When NbCd3 in Pm-3m is calculated with mBEEF, the conventional cell volume is 77.56 Å³ and the number of formula units Z is 1.

We ran r2SCAN meta-GGA on HfNb<sub>2</sub>O<sub>5</sub> in Immm and found that its conventional cell volume is 189.1 Å³ and its number of formula units Z is 2.

When Ru<sub>2</sub>B<sub>3</sub> in P6<sub>3</sub>/mmc is calculated with PET-MAD-S 1.6 (machine-learned potential), the conventional cell volume (Z = 2) is 93.83 Å³.

We ran DFT (PBEsol) on RuRhCr<sub>2</sub>P<sub>4</sub> in Pm (remark: not the ground state) and found that its conventional cell volume (Z = 1) is 100.6 Å³.

We ran r2SCAN meta-GGA on InGa<sub>6</sub>Sb<sub>7</sub> in I-4m2 and found that its conventional cell volume (Z = 2) is 832.2 Å³.

When LiCaBi in F-43m is calculated with revPBE, the conventional cell volume (Z = 4) is 393.1 Å³ and the volume per atom is 32.76 Å³.

We ran PET-OMat-S (machine-learned potential) on Fe<sub>2</sub>TeSe in R-3m and found that its conventional cell volume (hexagonal axes, 12 atoms) is 197.6 Å³.

We ran HSE06 hybrid DFT on Co2CuAl2 in Cm (remark: doubtful) and found that its conventional cell volume is 130.3 Å³ and its number of formula units Z is 2.

We ran PET-OMat-S (machine-learned potential) on Zr2AgCuSi4 in P-4m2 and found that its conventional cell volume (8 atoms) is 130.7 Å³.

When MoTi<sub>2</sub>Al in Fm-3m is calculated with EAM (force field), the conventional cell volume (16 atoms) is 280.1 Å³.

We ran r2SCAN meta-GGA on Ni<sub>5</sub>PdAl<sub>2</sub> in I4/mmm and found that its conventional cell volume (16 atoms) is 186.0 Å³ and its volume per atom is 11.62 Å³.

When cubic perovskite strontium metasilicate is calculated with r²SCAN0, the conventional cell volume (5 atoms) is 48.00 Å³ and the volume per atom is 9.600 Å³.

When CdFeCr<sub>4</sub>S<sub>8</sub> in F-43m is calculated with DFT (PBEsol) (remark: not the ground state), the conventional cell volume (Z = 4) is 1001 Å³ and the volume per atom is 17.88 Å³.

We ran PET-OMat-S (machine-learned potential) on MgLi<sub>2</sub>SnSe<sub>3</sub>Te in Cm and found that its conventional cell volume (Z = 2) is 445.4 Å³.

When CdSn<sub>4</sub>S<sub>5</sub> in I4/mmm is calculated with DFT (PBEsol), the conventional cell volume is 461.5 Å³ and the number of formula units Z is 2.

We ran r2SCAN meta-GGA on Zn<sub>2</sub>TaNb<sub>3</sub>N<sub>8</sub> in R-3m and found that its conventional cell volume (hexagonal axes) is 496.7 Å³, its number of atoms in the cell is 42 and its volume per atom is 11.83 Å³.

When C11b Cr2Al in I4/mmm is calculated with DFT (PBEsol), the conventional cell volume is 73.24 Å³, the number of formula units Z is 2 and the volume per atom is 12.21 Å³.

When CoPtNi<sub>2</sub>Al<sub>4</sub> in I4/mmm is calculated with EAM (force field), the conventional cell volume (16 atoms) is 215.8 Å³ and the volume per atom is 13.49 Å³.

We ran DFT (PBEsol) on HfSn<sub>2</sub>O<sub>6</sub> in P-3m1 and found that its conventional cell volume is 97.82 Å³ and its number of atoms in the cell is 9.

When Ni<sub>2</sub>AuGe<sub>4</sub> in R-3m is calculated with r2SCAN meta-GGA, the conventional cell volume (hexagonal axes, 21 atoms) is 332.6 Å³.

When Ce4B2N5 in C2/m is calculated with r2SCAN meta-GGA, the conventional cell volume is 301.4 Å³, the number of atoms in the cell is 22 and the volume per atom is 13.70 Å³.

We ran r2SCAN meta-GGA on AgTiVS<sub>4</sub> in Imma and found that its conventional cell volume is 542.1 Å³ and its number of formula units Z is 4.

When SrS<sub>3</sub> (strontium trisulfide) in P-42<sub>1</sub>m is calculated with HSE06 hybrid DFT, the conventional cell volume (8 atoms) is 180.0 Å³.

We ran DFT (PBE) on wurtzite magnesium telluride and found that its conventional cell volume (Z = 2) is 140.5 Å³.

We ran r²SCAN+SOC on SrMgCuZn in R3m and found that its conventional cell volume (hexagonal axes, Z = 3) is 290.6 Å³.

We ran r2SCAN meta-GGA on HfGeS in P4/nmm and found that its conventional cell volume is 104.2 Å³ and its number of atoms in the cell is 6.

When Co<sub>3</sub>GeTe<sub>4</sub> in I-42m is calculated with DFT (PBEsol), the conventional cell volume is 377.5 Å³ and the number of atoms in the cell is 16.

When LaMnTiPb2 in I-4m2 is calculated with DFT-LDA (remark: not the ground state; doubtful), the conventional cell volume is 230.1 Å³ and the number of formula units Z is 2.

We ran r2SCAN meta-GGA on Nb<sub>2</sub>Cr<sub>3</sub>Al in R-3m and found that its conventional cell volume (hexagonal axes, 18 atoms) is 254.0 Å³.

We ran r²SCAN+SOC on orthorhombic Mg2LaYZn4In2 in C222 and found that its conventional cell volume (20 atoms) is 432.4 Å³.

When Mo<sub>2</sub>Ga<sub>2</sub>C in P6<sub>3</sub>/mmc is calculated with PET-OMAD-S (machine-learned potential), the conventional cell volume is 141.6 Å³ and the number of atoms in the cell is 10.

When Ti<sub>6</sub>InBi in P-6m2 is calculated with DFT-LDA, the conventional cell volume is 137.0 Å³, the number of formula units Z is 1 and the volume per atom is 17.13 Å³.